Calculated properties

r²SCAN+U run on LiNiF4 (#12) finished: unit cell volume (Z = 2) = 121.0 Å³, volume per atom = 10.08 Å³
DFT (PBEsol) run on ordered Si0.5Sn0.5 (#186) finished: unit cell volume (12 atoms) = 323.2 Å³
DFT (PBE) run on Cs6MgP2Te (#166) finished: unit cell volume (hexagonal axes, 30 atoms) = 1533 Å³, volume per atom = 51.10 Å³
DFT (PBEsol) run on ilmenite cadmium metastannate (#148) finished: unit cell volume (hexagonal axes) = 389.3 Å³, number of atoms in the cell = 30, volume per atom = 12.98 Å³
rVV10 run on PtSeS (#156) finished: unit cell volume (3 atoms) = 61.01 Å³
r2SCAN meta-GGA run on WRu8 (#139) finished: unit cell volume (Z = 2) = 248.7 Å³, volume per atom = 13.82 Å³
MACE-MPA-0 (machine-learned potential) run on In3AlP4 (Cm) finished: unit cell volume = 401.1 Å³, number of formula units Z = 2
DFT (PBEsol) run on Pt4Te3Se5 (Pm) finished: unit cell volume = 258.6 Å³, number of formula units Z = 1, volume per atom = 21.55 Å³
r²SCAN+U run on CoCrF5 (#15) finished: unit cell volume (28 atoms) = 336.3 Å³, volume per atom = 12.01 Å³
DFT (PBEsol) run on HfTi3C3Si (#160) finished: unit cell volume (hexagonal axes, 24 atoms) = 288.3 Å³
SevenNet-0 (machine-learned potential) run on BaPbZr2O6 (#25) finished: unit cell volume = 152.9 Å³, number of formula units Z = 1
r²SCAN+rVV10 run on lanthanum tantalum oxynitride (#24) finished: unit cell volume (Z = 4) = 263.2 Å³
r2SCAN meta-GGA run on YbRhH3 (#221) finished: unit cell volume = 47.85 Å³, number of formula units Z = 1, volume per atom = 9.570 Å³
r2SCAN meta-GGA run on TiSi3O8 (#47) finished: unit cell volume = 101.8 Å³, number of formula units Z = 1, volume per atom = 8.480 Å³
HSEsol run on W2IrCo (#123) finished: unit cell volume (4 atoms) = 54.01 Å³, volume per atom = 13.50 Å³
DFT (PBEsol) run on L12 TiZn3 finished: unit cell volume = 57.34 Å³, number of atoms in the cell = 4, volume per atom = 14.34 Å³
rev-vdW-DF2 run on antimony(III) telluride (#164) finished: unit cell volume = 167.5 Å³, number of atoms in the cell = 5, volume per atom = 33.50 Å³
DFT (PBEsol) run on Ga4AlP4As (#44) finished: unit cell volume (20 atoms) = 412.8 Å³
vdW-DF-C09 run on Ge4SSe3 (Pm) finished: unit cell volume (8 atoms) = 177.3 Å³, volume per atom = 22.16 Å³
rev-vdW-DF2 run on H5PCl2 (Imm2) finished: unit cell volume = 293.1 Å³, number of atoms in the cell = 16
DFT (PBE) run on Na2CuO2 (#71) finished: unit cell volume (10 atoms) = 135.6 Å³
DFT (PBEsol) run on kesterite CZGS finished: unit cell volume = 292.9 Å³, number of atoms in the cell = 16
HSE06 hybrid DFT run on CaCo2As2 (#139) finished: unit cell volume (10 atoms) = 160.7 Å³
DFT-LDA run on ZrPtSi2 (#31) finished: unit cell volume = 121.8 Å³, number of atoms in the cell = 8, volume per atom = 15.22 Å³
SCAN+rVV10 run on Pd3PtAl8 (#221) finished: unit cell volume (Z = 1) = 200.4 Å³
DFT (PBE) run on CaMn2Ge2 (#139) finished: unit cell volume = 175.8 Å³, number of formula units Z = 2
r2SCAN meta-GGA run on La2FeGa10 (#139) finished: unit cell volume (26 atoms) = 501.0 Å³
rVV10 run on PH4Br (P4/nmm) finished: unit cell volume (Z = 2) = 155.4 Å³
PET-OMAD-S+D3(BJ) (machine-learned potential) run on Mg2Hg3Se3Te2 (R3m) finished: unit cell volume (hexagonal axes) = 872.4 Å³, number of atoms in the cell = 30
r2SCAN meta-GGA run on SrCaNI (#166) finished: unit cell volume (hexagonal axes, 24 atoms) = 598.7 Å³
r2SCAN meta-GGA run on Li2BaMg2Ge2 (#166) finished: unit cell volume (hexagonal axes) = 479.0 Å³, number of formula units Z = 3
PET-OMAD-S (machine-learned potential) run on ordered Ga0.5Al0.5P (#26) finished: unit cell volume = 162.4 Å³, number of atoms in the cell = 8, volume per atom = 20.30 Å³